formula & space group & method & result \\
\hline
magnesium molybdate & I4$_1$/a & HSE06 & cell volume 262.6 Å³; number of atoms in the cell 24 \\
Hf$_4$Co$_2$N & Fd$\bar{3}$m & r2SCAN & volume of the unit cell (112 atoms) 1725 Å³ \\
stannite copper cobalt tin selenide & - & SevenNet-l3i5 (machine-learned potential) & conventional cell volume (Z = 2) 367.9 Å³ \\
GaAlP$_2$ & R3m & mBEEF & volume of the unit cell (hexagonal axes) 245.0 Å³; number of formula units Z 3; volume per atom 20.42 Å³ \\
ScNbAl$_4$ & F$\bar{4}$3m & PBEsol & volume of the unit cell (24 atoms) 396.5 Å³ \\
HoAu$_2$ & I4/mmm & PBEsol & cell volume V (Z = 2) 119.2 Å³ \\
TlBaYSi$_3$O$_9$ & P$\bar{1}$ & r2SCAN & unit cell volume (Z = 2) 431.7 Å³ \\
LaPd$_5$ & F$\bar{4}$3m & r²SCAN+SOC & conventional cell volume (Z = 4) 432.3 Å³ \\
Fr$_5$Pb$_2$F$_9$ & R32 & r2SCAN & cell volume V (hexagonal axes, Z = 3) 1316 Å³; volume per atom 27.41 Å³ \\
Ac$_2$Zr$_2$O$_7$ & Fd$\bar{3}$m & HSE06 & unit cell volume (88 atoms) 1323 Å³; volume per atom 15.03 Å³ \\
HgCd4S3Se2 & Imm2 & r2SCAN & unit cell volume 538.7 Å³; number of atoms in the cell 20 \\
NiAgCuAl & F-43m & PET-OMat-S (machine-learned potential) & cell volume V 217.0 Å³; number of atoms in the cell 16 \\
LiBaAlBi$_2$ & I$\bar{4}$m2 & r²SCAN+rVV10 & unit cell volume 294.3 Å³; number of formula units Z 2 \\
Bi2TiAlO6 & P4/mmm, #123 & PBE & conventional cell volume (10 atoms) 117.8 Å³ \\
InAl$_2$Sb$_3$ & P3m1 & PBE & volume of the conventional unit cell 193.2 Å³; number of formula units Z 1 \\
Ta$_{12}$FeOsRu$_2$ & Cm & MACE-MPA-0 (machine-learned potential) & cell volume (32 atoms) 539.2 Å³ \\
In2Ga2TeSe3 & P3m1 & PBE+D3(BJ) & unit cell volume 227.3 Å³; number of formula units Z 1 \\
osmium sesquisilicide & Pbcn & r²SCAN+rVV10 & unit cell volume (40 atoms) 557.6 Å³ \\
Ti3ZnAl2 & P4/mmm & LDA & unit-cell volume (6 atoms) 89.92 Å³ \\
Ge3Si3C2 & P3m1 & PBEsol & unit cell volume 120.6 Å³; number of formula units Z 1; volume per atom 15.07 Å³ \\
NaCu$_2$VS$_4$ & P$\bar{4}$2m & r2SCAN & volume of the conventional unit cell (8 atoms) 197.2 Å³; volume per atom 24.65 Å³ \\
Hf$_3$MoAl$_2$ & P$\bar{3}$m1 & PBEsol & cell volume V 108.6 Å³; number of atoms in the cell 6; volume per atom 18.11 Å³ \\
Ba4ICl7 & Pm & r²SCAN+SOC & volume of the unit cell (12 atoms) 373.0 Å³ \\
CaAl2ThO6 & R32 & HSE06 & cell volume V (hexagonal axes, 30 atoms) 311.7 Å³ \\
CaIrS$_2$O & Cmcm & MACE-MPA-0+D3(BJ) (machine-learned potential) & conventional cell volume 320.1 Å³; number of atoms in the cell 20; volume per atom 16.01 Å³ \\
Cs2Mn3Cl8 & C2/m & r²SCAN+U+rVV10 & unit cell volume (Z = 2) 783.6 Å³ \\
BaCaGa$_2$Si$_2$ & P6$_3$/mmc & r2SCAN & volume of the unit cell 289.1 Å³; number of formula units Z 2; volume per atom 24.09 Å³ \\
HfTiIr$_2$ & Imma & rMS-RPBEl & unit cell volume 256.1 Å³; number of formula units Z 4 \\
AuCu$_2$S$_2$ & I4/mmm & PBEsol & volume of the conventional unit cell 163.2 Å³; number of formula units Z 2 \\
LaZn$_2$HgSi & Fmm2 & PBEsol & unit cell volume 394.5 Å³; number of atoms in the cell 20 \\
RbNaCO$_3$ & P6$_3$/mmc & r2SCAN & conventional cell volume 166.7 Å³; number of atoms in the cell 12 \\
VTc & Pm-3m & r2SCAN & volume of the conventional unit cell (2 atoms) 27.18 Å³ \\